Computed values

## Pb<sub>6</sub>STe<sub>5</sub> (C2/m), -1% (010) biaxial strain
r²SCAN results
maximum distance from S to its first-shell neighbors: 3.073 angstrom
(010) out-of-plane strain: 0.694 %